First-principles data

At the MACE-MPA-0 (machine-learned potential) level, Cd3ZnSe3Te (space group Cm) shows a cell volume V of 480.8 Å³ and a number of formula units Z of 2.
At the HSE06 level, Cs₂TaOCl₅ (space group I4mm) shows a unit-cell volume (Z = 2) of 571.6 Å³.